{"formula": "ordered Cd0.5Zn0.5S", "sg": "Pmc2_1", "case": "neutral missing zinc atom, Zn-rich", "xc": "r²SCAN", "ΔM_tot [μB]": 0.0}
{"formula": "ScHf2Pd4Ge4", "sg": "Immm", "xc": "r²SCAN", "volume-specific absorption cross-section σ_abs/V of a small sphere in H₂O (400–700 nm) [μm²/μm³]": 12, "volume-specific absorption cross-section σ_abs/V of a small sphere in H₂O (700–1350 nm) [μm²/μm³]": 4.5}
{"formula": "BaMg3Se4", "sg": "P6_3/mmc", "xc": "HSE06", "calculated electronic band gap [eV]": 2.45}
{"formula": "Cs3PCl6", "sg": "P2_1/c", "xc": "r2SCAN+rVV10", "calculated Eg^dir [eV]": 3.33}